We ran DFT-r2SCAN on Sr2CoZnN (space group P4/mmm) and found that its average interband ε₂ between 800 and 2500 nm is 25.
When Ni6PdPt (space group P4/mmm) is calculated with DFT-r2SCAN, the compression modulus is 205 GPa.
When TaV2W3 intermetallic (space group P4/mmm, No. 123) is calculated with DFT-r2SCAN, the perceptual lightness L* is 79, the CIELAB a* is 1, the b* value is 1 and the chroma (C*ab) is 1.
When the nickel aluminum boride Ni20Al3B6 (space group Fm-3m, No. 225) is calculated with DFT-r2SCAN, the compression modulus is 239 GPa.
When Ca(BF4)2 (space group R-3) is calculated with r2SCAN+SOC, the SOC-induced valence-band spin splitting is 0.00 meV, the valence-band spin-splitting coefficient α is 0.00 eV Å, the CB spin splitting is 0.00 meV and the spin-splitting parameter α of the conduction band is 0.00 eV Å.
We ran r2SCAN+rVV10 on Cu2MgGeTe4 (space group I-42m, No. 121) and found that its nearest-neighbour Cu–Te distance is 2.56 Å, its nearest-neighbour Ge–Te distance is 2.63 Å and its nearest-neighbour Mg–Te distance is 2.79 Å.
When ZrTaHf6 (space group Amm2) is calculated with DFT-PBEsol, the electronic density of states near the Fermi level (within about 0.2 eV) is 0.967 states/eV per atom, the Hill-averaged shear modulus GH is 34.91 GPa, the isotropic Young's modulus in the Voigt–Reuss–Hill (VRH) scheme is 95.24 GPa, the VRH Poisson's ratio is 0.364, the aggregate compressional wave velocity VP is 3.519 km/s and the isotropic aggregate VS is 1.628 km/s.
When electrons in AuSiP (space group R3m) is calculated with r2SCAN+SOC (remark: The undoped crystal's own electrons and holes change the coefficient by 10 μV/K or more up to 10¹⁸ per cm³ at 900 K, and the second set's often at heavier doping and lower temperature too. Those values hang on the gap, and on giving electrons and holes the same relaxation time. r2SCAN usually makes a gap too narrow. HSE06 gives these bands a gap of 1.34 eV), the S (300 K, doping 1e+18 cm⁻³) is -373 μV K⁻¹, the S (300 K, doping 1e+19 cm⁻³) is -192 μV K⁻¹ and the S (300 K, doping 1e+20 cm⁻³) is -76 μV K⁻¹.